{"formula": "Sn₇Ti₃O₂₀", "sg": "Cmmm", "case": "V_Sn⁰, 4l site at (0, 0.5, 0.1), under Sn-rich conditions", "xc": "DFT (r2SCAN)", "change in net magnetic moment [μB]": 0.0}